Simulation summary

1. orthorhombic SbSAt (Pnma, orthorhombic): r²SCAN+rVV10 average net Bader charge per Sb atom 1.12 e, average net Bader charge per S atom -0.82 e, average net Bader charge per At atom -0.30 e
2. triclinic C14H13NO5 (P-1, triclinic): r²SCAN+rVV10 average net Bader charge per C atom 0.15 e, average net Bader charge per H atom 0.16 e, average net Bader charge per O atom -0.91 e, average net Bader charge per N atom 0.35 e
3. Mo(PO4)F (C2/m): r²SCAN+U average net Bader charge per Mo atom 2.55 e, average net Bader charge per P atom 3.91 e, average net Bader charge per O atom -1.44 e, average net Bader charge per F atom -0.71 e
4. monoclinic Cs2Cu3SnF12 (P21/c, monoclinic): r²SCAN+U average net Bader charge per Cs atom 0.95 e, average net Bader charge per Cu atom 1.45 e, average net Bader charge per Sn atom 2.82 e, average net Bader charge per F atom -0.76 e
5. orthorhombic Sr2NiPtIn4 (Amm2, orthorhombic): r2SCAN average net Bader charge per Sr atom 1.35 e, average net Bader charge per Ni atom -0.76 e, average net Bader charge per Pt atom -1.48 e, average net Bader charge per In atom -0.12 e
6. Au4InBiSb2 (I4/mmm): r2SCAN average net Bader charge per Au atom -0.61 e, average net Bader charge per In atom 0.78 e, average net Bader charge per Bi atom 0.63 e, average net Bader charge per Sb atom 0.52 e
7. trigonal NbWMn4 (P-3m1, trigonal): r2SCAN average net Bader charge per Nb atom 0.74 e, average net Bader charge per W atom -0.13 e, average net Bader charge per Mn atom -0.15 e
8. SrCaGaSi (Amm2): r2SCAN average net Bader charge per Sr atom 1.32 e, average net Bader charge per Ca atom 1.35 e, average net Bader charge per Ga atom -1.13 e, average net Bader charge per Si atom -1.54 e
9. La2Pd6BAs (R-3m): r2SCAN average net Bader charge per La atom 1.62 e, average net Bader charge per Pd atom -0.48 e, average net Bader charge per B atom 0.19 e, average net Bader charge per As atom -0.55 e
10. Ba2Ni(OH)6 (P21/c): r²SCAN+U average net Bader charge per Ba atom 1.63 e, average net Bader charge per Ni atom 1.34 e, average net Bader charge per O atom -1.30 e, average net Bader charge per H atom 0.53 e
11. Tl2U3NpO12 (R-3m): r²SCAN+U average net Bader charge per Tl atom 0.83 e, average net Bader charge per U atom 3.06 e, average net Bader charge per Np atom 2.62 e, average net Bader charge per O atom -1.12 e
12. orthorhombic Sc5MgAl6 (Immm, orthorhombic): r2SCAN average net Bader charge per Sc atom 1.28 e, average net Bader charge per Mg atom 1.53 e, average net Bader charge per Al atom -1.32 e